DFT results

| Crystal | Space group | Theory | Remark | Result |
|---|---|---|---|---|
| PtZn2 | Pnma | DFT-r2SCAN | - | CIELAB lightness 86; color coordinate a* 0.00; CIE b* 14; C* (CIELAB color) 14 |
| Fe3HfGe2 | P6_3/mmc | DFT-r2SCAN | - | Hf 5d PDOS per atom integrated over occupied states 3.2; occupied Hf 5d band center relative to the Fermi level -2.61 eV; Fe 3d PDOS per atom integrated over occupied states 6.8; occupied Fe 3d band center relative to the Fermi level -2.63 eV; Ge 4s PDOS per atom integrated over occupied states 1.4; occupied Ge 4s band center relative to the Fermi level -9.79 eV |
| K2MnSO4F3 | Pbcn | r²SCAN+U | - | electron density-of-states effective mass 19 m₀; electron effective density of states (Nc) at 300 K 2.1e+21 cm⁻³; energy offset of the next same-spin conduction band 0.00 eV; hole effective mass 6.8 m₀; density of states effective mass of holes 12 m₀; N_v at 300 K 1e+21 cm⁻³ |
| Fm-3m Yb(111) on P-3m1 HfS2(0001) | - | r²SCAN+rVV10 with HSE06 band edges | this method failed a lab check: a barrier's change between two metals on one substrate | E_c − E_F at the interface 0.30 eV; E_F − E_v at the interface 1.55 eV |